With r2SCAN+rVV10, we obtain for ordered ReSe0.5S1.5 (P-1, no. 2) a cell volume V (12 atoms) of 229.4 Å³.